Calculated properties

We ran DFT (r2SCAN) on Pt2Ga3 (P-3m1, #164) and found that its ρ is 12.17 g/cm³, its cohesive energy (E_coh) is 4.62 eV atom⁻¹ and its D(EF) is 0.25 per eV per atom.
When YNi2B2 (C2/c) is calculated with r²SCAN+rVV10, the ρ is 6.35 g/cm³, the energy above the convex hull of competing phases is -32 meV/atom, the cohesive energy (E_coh) is 5.95 eV atom⁻¹ and the D(EF) is 0.44 per eV per atom.
We ran DFT (r2SCAN) on SrAlF5 (strontium aluminum fluoride) (P2_1, #4) and found that its ρ is 4.11 g/cm³, its energy above the convex hull of competing phases is 20 meV/atom and its cohesive energy (E_coh) is 5.43 eV atom⁻¹.
We ran DFT (r2SCAN) on TlYSe2 (R-3m, #166) and found that its ρ is 6.40 g/cm³, its energy above the convex hull of competing phases is 11 meV/atom and its cohesive energy (E_coh) is 4.42 eV atom⁻¹. In the lab, TlYSe2 (monoclinic) shows a density of 6.34 g/cm³ (X-ray).
We ran DFT (PBE) on Co6PtGe (Pmm2, #25) and found that its ρ is 10.87 g/cm³, its energy above the convex hull of competing phases is 61 meV/atom, its cohesive energy (E_coh) is 4.98 eV atom⁻¹ and its D(EF) is 1.27 per eV per atom.
When V3O7 (trivanadium heptoxide) (C2, #5) is calculated with DFT (r2SCAN), the ρ is 1.50 g/cm³, the energy above the convex hull of competing phases is 81 meV/atom and the cohesive energy (E_coh) is 5.84 eV atom⁻¹. In experiments on V3O7 (C2/c), the density is 3.61 g/cm³.
When LiMn2AsTe (P4/nmm, #129) is calculated with r²SCAN+rVV10, the ρ is 4.79 g/cm³, the energy above the convex hull of competing phases is 28 meV/atom and the cohesive energy (E_coh) is 3.46 eV atom⁻¹.
We ran r²SCAN+rVV10 on La2MgSb4 (P-4m2) and found that its ρ is 6.13 g/cm³, its cohesive energy (E_coh) is 4.05 eV atom⁻¹ and its D(EF) is 0.219 per eV per atom.
When TlScS2 (R-3m, #166) is calculated with r²SCAN+rVV10, the ρ is 5.69 g/cm³, the energy above the convex hull of competing phases is -27 meV/atom and the cohesive energy (E_coh) is 4.78 eV atom⁻¹.
We ran r²SCAN+rVV10 on CsCoBr3 (P63/mmc) and found that its ρ is 4.76 g/cm³.
We ran r²SCAN+rVV10 on CsGaS2-mC16 (C2/c) and found that its ρ is 3.67 g/cm³ and its cohesive energy (E_coh) is 3.75 eV atom⁻¹.
When Ca2Hg3Tl3 (Im-3m, #229) is calculated with DFT (r2SCAN), the ρ is 10.23 g/cm³, the energy above the convex hull of competing phases is 38 meV/atom and the D(EF) is 0.58 per eV per atom.
When LiRuGaAl (F-43m, #216) is calculated with DFT (PBE), the ρ is 6.16 g/cm³, the energy above the convex hull of competing phases is 85 meV/atom, the cohesive energy (E_coh) is 4.01 eV atom⁻¹ and the D(EF) is 0.40 per eV per atom.
We ran r²SCAN+rVV10 on LiNiF3 (R-3) and found that its ρ is 4.09 g/cm³, its energy above the convex hull of competing phases is 23 meV/atom and its cohesive energy (E_coh) is 4.46 eV atom⁻¹.
When NaCl-type praseodymium phosphide is calculated with DFT (PBE), the ρ is 5.42 g/cm³ and the D(EF) is 0.11 per eV per atom. When it is measured, the density is 5.72 g/cm³.
We ran DFT (r2SCAN) on DyNiAl (P-62m, #189) and found that its ρ is 7.72 g/cm³, its energy above the convex hull of competing phases is 7 meV/atom and its D(EF) is 0.77 per eV per atom.
When CoRhPt2Sn4 (P2/m, #10) is calculated with DFT (r2SCAN), the ρ is 11.15 g/cm³, the energy above the convex hull of competing phases is 74 meV/atom, the cohesive energy (E_coh) is 4.70 eV atom⁻¹ and the D(EF) is 0.43 per eV per atom.
When Li5TmMg2Ir2 (R-3m) is calculated with DFT (PBE), the ρ is 5.85 g/cm³, the energy above the convex hull of competing phases is 46 meV/atom and the D(EF) is 0.39 per eV per atom.
We ran DFT (r2SCAN) on Li6Nd8Ti16O47 (Pm) and found that its ρ is 5.00 g/cm³ and its energy above the convex hull of competing phases is 51 meV/atom.
When CsCuHg2S3 (P42/mmc) is calculated with DFT (r2SCAN), the ρ is 6.41 g/cm³, the cohesive energy (E_coh) is 2.56 eV atom⁻¹ and the D(EF) is 0.01 per eV per atom.
We ran r²SCAN+U on CoO (cobalt(II) oxide) (P6_3/mmc, #194) and found that its ρ is 6.40 g/cm³ and its energy above the convex hull of competing phases is 106 meV/atom. Experimentally, CoO (Fm-3m) has a density of 6.44 g/cm³ (single crystal, 298 K).
We ran DFT (r2SCAN) on Li2IrPd (R-3m) and found that its ρ is 9.71 g/cm³, its energy above the convex hull of competing phases is 28 meV/atom, its cohesive energy (E_coh) is 3.91 eV atom⁻¹ and its D(EF) is 0.53 per eV per atom.
When Ti4Al2CN (P-3m1, #164) is calculated with DFT (r2SCAN), the ρ is 4.19 g/cm³, the energy above the convex hull of competing phases is 4 meV/atom, the cohesive energy (E_coh) is 5.83 eV atom⁻¹ and the D(EF) is 0.52 per eV per atom. When Ti2AlC0.5N0.5 (alloy, hexagonal, P63/mmc) is measured, the density is 4.2 g/cm³ (polycrystal, experimental density).
We ran DFT (r2SCAN) on Sr8Ca2O9 (R-3m, #166) and found that its ρ is 4.52 g/cm³, its energy above the convex hull of competing phases is 56 meV/atom, its cohesive energy (E_coh) is 5.13 eV atom⁻¹ and its D(EF) is 0.10 per eV per atom.